Calculated properties

HgAsO3 in P-31m / r²SCAN / mean effective mass m* of the heavier charge carrier 0.80 mₑ
thortveitite-type Ca<sub>2</sub>As<sub>2</sub>O<sub>7</sub> / r²SCAN / mean effective mass m* of the heavier charge carrier 3.35 mₑ / ratio of the larger to the smaller of the average electron and hole effective masses 6.26
Ba<sub>3</sub>Pb<sub>5</sub>S<sub>8</sub> in P1 / r2SCAN+rVV10 / mean effective mass m* of the heavier charge carrier 0.43 mₑ
CdAsP in I212121 / r²SCAN / mean effective mass m* of the heavier charge carrier 0.57 mₑ